Calculated properties

formula & symmetry & method & density [g/cm³] & cohesive energy [eV/atom] & states at Fermi level [per eV per atom] \\
\hline
Al$_2$MnZn & No. 139 & DFT (r2SCAN) & 5.12 & 3.19 & 0.237 \\